We ran r2SCAN meta-GGA on tetragonal SiS2 (I-42d) and found that its r2SCAN electronic dielectric constant is 4.62.
When chantalite (CaAl2SiO8H4) is calculated with r2SCAN meta-GGA, the r2SCAN electronic dielectric constant is 2.75.
We ran r2SCAN meta-GGA on Sr(CF4)6(PF6)2 (R-3) and found that its r2SCAN electronic dielectric constant is 1.73.
We ran r2SCAN meta-GGA on fergusonite NbErO4 and found that its r2SCAN electronic dielectric constant is 4.52.
When Mo2SeS3 (P3m1) is calculated with r2SCAN meta-GGA, the r2SCAN electronic dielectric constant is 12.11.